First-principles data

According to r2SCAN, BaSnS2 [P2_1/c] has a conventional cell volume of 474.6 Å³ and a number of atoms in the cell of 16.
At the r2SCAN+D3(BJ)-ATM level, Ca2AlSi [Amm2] shows a volume of the unit cell (8 atoms) of 205.0 Å³.
At the r2SCAN level, GaO [I4/mmm] shows a unit-cell volume of 109.5 Å³ and a number of formula units Z of 4.
At the LDA level, Sr6PbSnO2 [P4/mmm] shows a unit-cell volume of 256.8 Å³ and a number of formula units Z of 1.
At the r2SCAN level, HgScAu [P-62m] shows a unit cell volume of 180.7 Å³ and a number of atoms in the cell of 9.
According to r2SCAN, NaBO2 [R-3c] has a unit cell volume (hexagonal axes, 72 atoms) of 773.3 Å³.
According to PBEsol, Ta8Nb2Si5 [C2/m] has a unit cell volume of 515.2 Å³ and a number of atoms in the cell of 30.
At the PBEsol level, Sr5MgSe4S2 [C2/m] shows a cell volume V of 653.4 Å³ and a number of formula units Z of 2.
At the r2SCAN level, NbVO5 [Pnma] shows a cell volume V (Z = 4) of 462.0 Å³ and a volume per atom of 16.50 Å³.
According to PBEsol, PdAl6 [P4/mmm] has a conventional cell volume of 117.3 Å³ and a number of atoms in the cell of 7.
At the r2SCAN level, Ta4VN5 [P-6m2] shows a cell volume of 104.2 Å³, a number of formula units Z of 1 and a volume per atom of 10.42 Å³.
According to PET-OMAD-S (machine-learned potential), MgCd2S2Se [I4mm] has a unit-cell volume of 240.3 Å³ and a number of atoms in the cell of 12.
According to PET-OMat-S (machine-learned potential), Ca2CoO3 [Immm] has a unit cell volume of 150.3 Å³, a number of formula units Z of 2 and a volume per atom of 12.53 Å³.
According to r2SCAN, forsterite (Mg2SiO4) [Pnma] has a volume of the conventional unit cell (Z = 4) of 287.6 Å³.
According to PBE+U, NaAgFe2O3 [P212121] has a volume of the conventional unit cell (28 atoms) of 382.5 Å³.
According to MACE-MPA-0 (machine-learned potential), Ta3TiC4 [Pm-3m] has a cell volume of 87.32 Å³, a number of atoms in the cell of 8 and a volume per atom of 10.92 Å³.
According to GAM, NbNi7 [P-6m2] has a unit cell volume (Z = 1) of 93.64 Å³.
At the r2SCAN+rVV10 level, Ba6AsS4 [Cmcm] shows a unit cell volume (44 atoms) of 1536 Å³.
At the LDA level, Na2ZnSiTe4 [I-4] shows a cell volume of 486.2 Å³, a number of formula units Z of 2 and a volume per atom of 30.39 Å³.
At the MS2 level, NdPt2 [Fd-3m] shows a unit cell volume of 452.6 Å³ and a number of formula units Z of 8.
At the r2SCAN+rVV10 level, CsCoPuSe3 [Cmcm] shows a cell volume of 713.0 Å³ and a number of formula units Z of 4.
According to PBEsol, MoIr3Mn2 [C2/m] (remark: not the ground state) has a unit-cell volume (Z = 2) of 160.0 Å³.
At the PBEsol level, BaPdH3 [Pm-3m] shows a volume of the conventional unit cell of 60.50 Å³ and a number of atoms in the cell of 5.
At the r2SCAN level, La2Pb3 [P-1] shows a volume of the conventional unit cell of 638.2 Å³ and a number of formula units Z of 4.
According to r2SCAN, Zr2Ni12Si7 [P-3] has a unit cell volume of 256.7 Å³ and a number of atoms in the cell of 21.
According to PBEsol, Sn3CGe2 [Cm] has a unit cell volume (24 atoms) of 570.9 Å³.
According to HSE06, CdMg2S2Se [R3m] has a volume of the unit cell (hexagonal axes, Z = 3) of 444.7 Å³.
At the r2SCAN level, Ba3Ca4Ag4 [Immm] shows a cell volume V of 785.0 Å³ and a number of formula units Z of 2.
According to r2SCAN, Pb2SeS [C2/m] has a unit cell volume of 448.6 Å³ and a number of formula units Z of 4.
At the r2SCAN level, BaCu2In [R-3m] shows a unit cell volume (hexagonal axes, Z = 3) of 301.7 Å³.
According to PBEsol, RuRhAs2 [Pmn2_1] has a unit cell volume (Z = 2) of 120.9 Å³.
At the r2SCAN level, KTaWO6 [Ima2] shows a unit cell volume (36 atoms) of 564.8 Å³.